NiAu2CuSn4 (space group C2/m) was studied in r²SCAN, where its cell volume V (16 atoms) equals 320.9 Å³ and its volume per atom equals 20.06 Å³.
Within PBEsol+D3(BJ), tetragonal AgBaN₂ (space group P4/mmm, No. 123) is found to have a cell volume V (4 atoms) of 64.39 Å³ and a volume per atom of 16.10 Å³.
monoclinic Sc₂GeSiO₇ (space group Cm, No. 8) was studied in PBEsol, where its cell volume V (22 atoms) equals 262.8 Å³ and its volume per atom equals 11.95 Å³.
orthorhombic WMo₃Mg₄N₈ (space group Imm2, No. 44) was studied in MACE-MPA-0 (machine-learned potential), where its cell volume V equals 323.7 Å³, its number of formula units Z equals 2 and its volume per atom equals 10.12 Å³.
KYCdN2 (space group P-4m2) was studied in AM05, where its cell volume V (Z = 1) equals 110.8 Å³ and its volume per atom equals 22.16 Å³.
tetragonal Ga₄ZnPt₃Sr₂ (space group P4̄m2, No. 115) was studied in r²SCAN, where its cell volume V (10 atoms) equals 198.8 Å³.
tetragonal lanthanum tantalate (LaTaO₄) (space group P4̄m2, No. 115) was studied in PBE, where its cell volume V (Z = 1) equals 76.46 Å³ and its volume per atom equals 12.74 Å³.
orthorhombic CdNa₂KH₅ (space group Immm, No. 71) was studied in PBEsol, where its cell volume V equals 259.4 Å³, its number of formula units Z equals 2 and its volume per atom equals 14.41 Å³.
rhombohedral antimony (space group R3̄m, No. 166) was studied in LAK (remark: it relaxed far from the starting structure), where its cell volume V (hexagonal axes, 6 atoms) equals 224.8 Å³.
monoclinic MnSrGe₂O₆ (space group C2/c, No. 15) was studied in r²SCAN+U, where its cell volume V (Z = 4) equals 523.6 Å³.
Within HSEsol, triclinic TaGa₄Zn₈Sb₃N₁₆ (space group P1, No. 1) is found to have a cell volume V of 388.2 Å³ and a number of atoms in the cell of 32.
tetragonal IrRu (space group P4/mmm, No. 123) was studied in SCAN, where its cell volume V equals 26.90 Å³ and its number of formula units Z equals 1.
Within r²SCAN, rhombohedral BeCm₂TiO₆ (space group R3, No. 146) is found to have a cell volume V (hexagonal axes) of 373.2 Å³, a number of atoms in the cell of 30 and a volume per atom of 12.44 Å³.
Within HSE06, hexagonal hafnium monoxide (HfO) (space group P6̄2m, No. 189) is found to have a cell volume V of 74.56 Å³ and a number of atoms in the cell of 6.
tetragonal Y₅NS₄ (space group I4/mmm, No. 139) was studied in r²SCAN, where its cell volume V equals 399.4 Å³ and its number of atoms in the cell equals 20.
Within r²SCAN, monoclinic TiMnCaN₃ (space group C2/m, No. 12) is found to have a cell volume V of 277.9 Å³ and a number of atoms in the cell of 24.